Calculated properties

r2SCAN meta-GGA gives tetragonal MgCo₃In₂ (P4/mmm) an E_form of 0.17 eV per atom.

r2SCAN meta-GGA gives Ca3LaNi2Co2N4 (P-4) an E_form of -0.78 eV per atom.

r2SCAN meta-GGA predicts that hexagonal BaNi₃Zn₂ (P6/mmm) has an E_form of -0.10 eV per atom.

r2SCAN meta-GGA gives Sc2ZnGa8 (P4/mmm) an E_form of -0.31 eV per atom.

r2SCAN meta-GGA gives orthorhombic LaCoAl₄ (Cmcm) (remark: doubtful: it includes the strain energy of another functional's geometry) an E_form of -0.47 eV per atom.

r²SCAN+D4 predicts that orthorhombic Ag₂GeS₃ (Cmc2₁) has an E_form of -0.29 eV per atom. Experimentally, it has a formation enthalpy of -198 kJ/mol (298 K, EMF).

r²SCAN+rVV10 gives rhombohedral Bi₃SbS₆ (R3̄m) an E_form of -0.38 eV per atom.

PET-MAD-S 1.6 (machine-learned potential) predicts that monoclinic BaSr₃Pt₂I₂ (Pm) has an E_form of -1.33 eV per atom.

r²SCAN+U predicts that tetragonal Rb₂BaPu₂O₇ (I4/mmm) has an E_form of -2.84 eV per atom.

AM05 predicts that tetragonal PdPb₂ (I4/mcm) has an E_form of -0.20 eV per atom.

r2SCAN meta-GGA predicts that tetragonal Nd₂Zn₅Ge₃ (P4mm) has an E_form of -0.49 eV per atom.

r2SCAN meta-GGA predicts that GdSnGe (Cmcm) has an E_form of -0.65 eV per atom.

r²SCAN+rVV10 gives rhombohedral CsIClF (R3m) an E_form of -1.68 eV per atom.

r2SCAN meta-GGA gives cubic Rb₄NaZn₃F₁₂ (Im3̄m) an E_form of -2.75 eV per atom.

PET-OMat-S+D3(BJ) (machine-learned potential) predicts that monoclinic Cu₂Sc₂STe₃ (C2) has an E_form of -0.85 eV per atom.

DFT (PBEsol) predicts that tetragonal ScPb₂TaO₆ (P4/mmm) has an E_form of -2.37 eV per atom.